1. WHfSrO₆ (P3̄1c), calculated at 300 K: r2SCAN meta-GGA cubic forces at classical thermal displacements percent of harmonic 15, four phonon percent of heat carrying phonons scattering 7, tunnelling percent of conductivity 9
2. Co₇Rh₃ (P6̄m2), Ni substituting for Rh (site 1 of 2), Ni doping level: 16.7%: GGA-PBEsol density of states within about 0.4 eV of the Fermi level 1.152 states/eV per atom, spin polarisation near the Fermi level -20.85 %, net spin moment of the cell 27.03 μB, largest spin moment on one atom 1.790 μB